Q: What does r2SCAN give for Au8Zn3In2 [Cmmm]?
A: The states at the Fermi level per eV per atom of its element (Au 5d) is 0.11, the states at the Fermi level per eV per atom of its element (Zn 3d) is 0.006, the states at the Fermi level per eV per atom of its element (In 5s) is 0.13 and the states at the Fermi level per eV per atom of its element (In 5p) is 0.53.

Task: estimate the r2SCAN result for LiBa2AlGe2 [Ibam].
Answer: mean Bader charge (Li) 0.85 e, mean Bader charge (Ba) 1.14 e, mean Bader charge (Al) 1.30 e and mean Bader charge (Ge) -2.22 e

Task: estimate the HSE06 result for Rb2BaU2O7 [I4/mmm].
Answer: sizes of the largest moments within atomic spheres (U) 0.83 μB

Task: estimate the r2SCAN result for MnSc2NpO8 [Cmmm].
Answer: energy of formation -3.07 eV/atom

Q: What does r²SCAN+D3(BJ) give for ordered Mg0.5Cd0.25Zn0.25Se (010) [Cm] (4.2 Å thick)?
A: The computed smallest direct gap is 3.188 eV.

Q: What does r²SCAN+rVV10 give for NbBrCl3 [C2/m]?
A: The energy above hull is 3 meV/atom, the cohesive energy is 3.92 eV/atom and the density is 3.61 g/cm³.

Task: estimate the r2SCAN result for Sc2GeTe [P6_3/mmc].
Answer: electrons per atom (filled shells, Te 5s) 1.7, band centre from the Fermi level (filled shells, Te 5s) -11.82 eV, electrons per atom (filled shells, Te 5p) 4.6 and band centre from the Fermi level (filled shells, Te 5p) -3.44 eV

Q: What does r2SCAN give for BaPt2InGa [P4/nmm]?
A: The energy of formation is -0.86 eV/atom.